Computed values

1. AlMoN₂ [P3m1]: PBEsol+DMFT electronic heat capacity coefficient γ 9.524 mJ/(mol K²)
2. (100) NiPSc surface [Pnma], 12.5-Å-thick slab: PBEsol+DMFT electronic heat capacity coefficient γ 1.911 mJ/(mol K²)
3. Al₄NiPt [P4/mmm], 1/1 SL: PBEsol+DMFT electronic heat capacity coefficient γ 5.784 mJ/(mol K²)
4. Re2NiSn3 [Cmmm]: PBEsol+DMFT electronic heat capacity coefficient γ 6.690 mJ/(mol K²)
5. ordered Hf₂.₅Zr₀.₅Co₂ [P4/mmm]: PBEsol+DMFT electronic heat capacity coefficient γ 24.595 mJ/(mol K²)
6. CuGe₂RuSr [I-4m2]: PBEsol+DMFT electronic heat capacity coefficient γ 9.460 mJ/(mol K²)
7. Mg3NbAu4 [P4/mmm]: PBEsol+DMFT electronic heat capacity coefficient γ 8.480 mJ/(mol K²)
8. CuNi₄Sc [F-43m]: PBEsol+DMFT electronic heat capacity coefficient γ 29.994 mJ/(mol K²)
9. AgCuS2 [P21/c]: PBEsol+DMFT electronic heat capacity coefficient γ 3.328 mJ/(mol K²)
10. AuCRhSr₂ [P4/mmm]: PBEsol+DMFT electronic heat capacity coefficient γ 3.520 mJ/(mol K²)
11. NbS₂Se₄Sn₂ [P3m1]: PBEsol+DMFT electronic heat capacity coefficient γ 12.429 mJ/(mol K²)
12. Ru₂Ti [Cmmm]: PBEsol+DMFT electronic heat capacity coefficient γ 9.816 mJ/(mol K²)
13. Ti3Cu [Immm]: PBEsol+DMFT electronic heat capacity coefficient γ 18.912 mJ/(mol K²)
14. O₆Pb₂RuTa [P4/mmm], pressure: 5 GPa: PBEsol+DMFT electronic heat capacity coefficient γ 23.39 mJ/(mol K²)
15. WC-type MoN [P-6m2], +3.6% shear strain between [11-20] and [0001]: PBEsol+DMFT electronic heat capacity coefficient γ 3.070 mJ/(mol K²)
16. LaRuSi [P4/nmm]: PBEsol+DMFT electronic heat capacity coefficient γ 5.250 mJ/(mol K²)